formula & symmetry & theory & NN Mg–As separation [angstrom] & NN Cd–As separation [angstrom] \\
\hline
Mg$_2$CdAs$_2$ & P3m1 & r²SCAN & 2.64 & 2.67 \\